Q: What does r2SCAN+rVV10 give for PdNb2S6 (C2/m)?
A: The field gradient Vzz (Nb) is -5.57 ×10²¹ V/m², the field gradient's asymmetry (Nb) is 0.79, the quadrupole coupling size (Nb) is 43.1 MHz and the highest NQR line (Nb) is 6.80 MHz.

Q: What does r2SCAN+U give for TcNiF6 (R-3)?
A: The field gradient Vzz (Ni) is -0.195 ×10²¹ V/m², the field gradient's asymmetry (Ni) is 0.00, the quadrupole coupling size (Ni) is 0.765 MHz, the highest NQR line (Ni) is 0.382 MHz, the field gradient Vzz (Tc) is -0.69 ×10²¹ V/m² and the field gradient's asymmetry (Tc) is 0.00.

Task: estimate the r2SCAN result for Cu5Sr (F-43m).
Answer: field gradient Vzz (Sr) 0.00 ×10²¹ V/m²

Q: What does r2SCAN give for NiFe2Ti (P4/mmm)?
A: The field gradient Vzz (Ni) is -2.28 ×10²¹ V/m², the field gradient's asymmetry (Ni) is 0.00, the quadrupole coupling size (Ni) is 8.95 MHz and the highest NQR line (Ni) is 4.47 MHz.